1. tetragonal InZn2AgTe4 in #121: hybrid DFT (HSE06) total spin moment per formula unit 0.00 μB
2. orthorhombic Ni2SbAsO8 in #44: mBEEF (remark: another spin order may be lower) total spin moment per formula unit 2.00 μB